First-principles data

In2CuLiTe4 in I-4, tetragonal was studied in r2SCAN+rVV10, where its computed band gap equals 1.1 eV.
Within PBEsol+DMFT, the (100) surface plane of AlFe2LaO6 in Imm2, orthorhombic (11.1 Å film) is found to have a largest lasting moment of a d shell in the paramagnet of 4.691 μB and a largest instantaneous moment of a d shell of 4.720 μB.
PbPt4Y2Ge in P-6m2, hexagonal (2 + 2 superlattice) was studied in r²SCAN, where its density equals 12.88 g/cm³, its mean distance to the nearest neighbour equals 2.776 Å, its lattice constant a equals 4.481 Å, its lattice constant c equals 18.35 Å, its mean distance from Pb to its 6 nearest neighbours equals 2.756 Å and its mean distance from Ge to its 6 nearest neighbours equals 2.689 Å.
Ti3CBi in Cmcm, orthorhombic was studied in r²SCAN, where its formation energy equals -0.6 eV per atom.